## Li3GaRh2O6 (space group C2/m)
DFT (r2SCAN) results
unit-cell volume: 221.0 Å³
number of formula units Z: 2